First-principles data

* Ba2 Ga1 La1 S5 in Cmc2₁: r2SCAN+rVV10 shifted to the HSE06 gap calculated onset energy in excess of the band gap Eg 0.20 eV, direct-transition absorption onset at α = 10 × 10⁴ cm⁻¹ 4.13 eV, α at 589 nm (direct transitions only) 0.00 per μm, theoretical maximum power conversion efficiency of a 0.5 μm thick solar cell from direct absorption 9.8 %